We ran r2SCAN on the (10-11) surface of AlB2-type LuB2 (P6/mmm) and found that its work function is 3.56 eV.
When the (0001) surface of WNiP (P-62m) (ending in Ni3P2 over W3P) is calculated with r2SCAN, the work function is 4.87 eV.
When an intermetallic ScTi₂Sn(110) slab (Cmcm) (top layer Sc, then Ti) is calculated with r2SCAN, the work function is 3.60 eV.
We ran r2SCAN on the (112) surface of Fe4GaAl3 (Pmmm) and found that its work function is 4.72 eV.
When a (310) slab of Ti₄MoN₄ (titanium molybdenum nitride) (I4/m) is calculated with r2SCAN, the work function is 3.03 eV.
When a (001) slab of Ta₂NbN (tantalum niobium nitride) (P4/nmm) is calculated with r2SCAN, the work function is 3.40 eV.
When a (011) slab of SrRh₅As₂ (strontium rhodium arsenide) (Immm) (top layer a half-occupied layer of Sr, then Rh) is calculated with r2SCAN, the work function is 2.84 eV.
When the (11-20) surface of Y2Ga2Se (R-3m) (6.1 Å film) is calculated with rSCAN, the work function is 3.82 eV.
We ran r2SCAN on a (110) slab of Ti₆In₂N (titanium indium nitride) (I4/mmm) (top layer Ti₄N, then Ti₂In₂) and found that its work function is 4.24 eV.
When an intermetallic Fe₂Pd₃CuAl₆(0001) slab (P3̄m1) is calculated with r2SCAN, the work function is 4.43 eV.
When a (112̄0) slab of LaNiSi₂ (lanthanum nickel silicide) (R3̄m) (film thickness 3.9 Å) is calculated with HSE06, the work function is 3.66 eV.
When an intermetallic K₆ZnBi₅(001) slab (Pmmn) (top layer 2 Bi, then K) is calculated with r2SCAN+rVV10, the work function is 2.54 eV.
We ran r2SCAN on a Zr₈O₃N₂(101) slab (C2/m) and found that its work function is 3.42 eV.
When an intermetallic EuAl₂(100) slab (Fd3̄m) (top layer a half-occupied layer of Al, then Eu) is calculated with r2SCAN, the work function is 3.11 eV.
We ran r2SCAN on the (112) surface of Pd5InSi (P4/mmm) and found that its work function is 4.68 eV.
When an intermetallic Zr₈Au(110) slab (I4/mmm) (film thickness 13.5 Å) is calculated with HISS, the work function is 3.75 eV.
When a (101) slab of YMnRuSi₂ (yttrium manganese ruthenium silicide) (I4̄m2) (top layer a half-occupied layer of Y, then Ru) is calculated with r2SCAN, the work function is 3.65 eV.
When the (001) surface of CrB-type YSi (Cmcm) (ending in YSi over YSi) is calculated with r2SCAN, the work function is 3.12 eV.
We ran PBEsol on a half-Heusler LuPtSb(110) slab (film thickness 13.7 Å) and found that its work function is 3.77 eV.
We ran HSE06 on the (010) surface of Mg5Rh6Bi (Cmmm) (6.6 Å film) and found that its work function is 4.29 eV.
We ran r2SCAN on an intermetallic Co₅Pd(101̄0) slab (P3̄m1) (film thickness 13.1 Å) and found that its work function is 4.62 eV.
When an intermetallic ZrPdIn₂(001) slab (Cmcm) (film thickness 10.4 Å) is calculated with r2SCAN, the work function is 4.15 eV.
We ran r2SCAN on a Nb₃MoBS₄(310) slab (I4/mcm) and found that its work function is 5.46 eV.
We ran r2SCAN on a (100) slab of SrMn₂C₂ (strontium manganese carbide) (I4/mmm) (film thickness 7.1 Å) and found that its work function is 4.07 eV.